La3CN (C2/m) / HSE06 / cell volume V 472.4 Å³ / number of atoms in the cell 20
Ta3Mn2 (P4/mmm, #123) / r2SCAN / cell volume V (10 atoms) 149.3 Å³ / volume per atom 14.93 Å³
SrGeMoO6 (P312, #149) / PBE / cell volume V 124.2 Å³ / number of atoms in the cell 9
Ta3Nb3Br16 (Cm, #8) / SevenNet-l3i5+D3(BJ) (machine-learned potential) / conventional cell volume 1120 Å³ / number of formula units Z 2
GaAl3Sb2As2 (R3m, #160) / PBEsol / cell volume (hexagonal axes) 621.6 Å³ / number of atoms in the cell 24
Mo3As2P (P-62c, #190) / r2SCAN / unit-cell volume 186.9 Å³ / number of atoms in the cell 12
HgPbS2 (P-4m2, #115) / PBE0+SOC / unit-cell volume 121.3 Å³ / number of atoms in the cell 4
CaPbFe2O5 (Amm2, #38) / r2SCAN / volume of the conventional unit cell (Z = 2) 221.9 Å³ / volume per atom 12.33 Å³